According to r2SCAN, SmTiGe in I4/mmm has a bulk modulus K of 86 GPa.

At the r2SCAN level, BaB6 in Pm-3m shows a bulk modulus K of 150 GPa.

According to r2SCAN, calcium lanthanum sulfide (CaLa5S8) in I-4 has a bulk modulus K of 72 GPa.

According to r2SCAN, sodium niobium nitride (NaNbN2) in R-3m has a bulk modulus K of 143 GPa.

At the r2SCAN level, Ti2Pt9Al in P4/mmm shows a bulk modulus K of 254 GPa.

According to r2SCAN, scandium ruthenium silicide (Sc6Ru5Si) in Cmmm has a bulk modulus K of 144 GPa.

At the r2SCAN level, Ba2In2O5 in C2/m shows a bulk modulus K of 81 GPa.

At the PET-OMat-S (machine-learned potential) level, Mn2CoGa3 in P4/mmm shows a bulk modulus K of 118 GPa.

At the r2SCAN level, Ba5(BO3)3Cl in C222_1 shows a bulk modulus K of 68 GPa.

According to r2SCAN, intermetallic SrAgGa6 in P4/mmm has a bulk modulus K of 62 GPa.

According to SevenNet-l3i5 (machine-learned potential), intermetallic BaSr4Y4 in I4/mmm has a bulk modulus K of 20 GPa.

At the r²SCAN+rVV10 level, K2Na(CO3)(HCO3)·2H2O in Pnma shows a bulk modulus K of 25 GPa.

At the r2SCAN level, titanium ruthenium telluride (TiRuTe) in F-43m shows a bulk modulus K of 158 GPa.

At the PBEsol level, strontium calcium oxide (Sr5CaO6) in C2/m shows a bulk modulus K of 96 GPa.

At the r²SCAN+rVV10 level, C15H12BrN3O in P2_1 shows a bulk modulus K of 11 GPa.

At the r2SCAN level, intermetallic BaCaAg2 in Pmma shows a bulk modulus K of 28 GPa.

According to r2SCAN, barium niobium oxide (BaNb2O4) in Pbcm has a bulk modulus K of 153 GPa.

At the r2SCAN level, BaGe2O5 (barium digermanate) in Cmce shows a bulk modulus K of 113 GPa.

According to r2SCAN, lanthanum iridium germanide (LaIrGe2) in Cmcm has a bulk modulus K of 113 GPa.

According to r2SCAN, sodium lithium zinc selenide (NaLiZnSe2) in P3m1 has a bulk modulus K of 37 GPa.

According to r²SCAN+rVV10, strontium tin selenide (SrSnSe3) in Pnma has a bulk modulus K of 52 GPa.

According to r2SCAN, barium gold germanide (Ba2AuGe3) in Fmmm has a bulk modulus K of 53 GPa.

According to r2SCAN, intermetallic SrZrCu4Al2 in P-6m2 has a bulk modulus K of 76 GPa.

According to r²SCAN+rVV10, C10H10F2S2 in P-1 has a bulk modulus K of 12 GPa.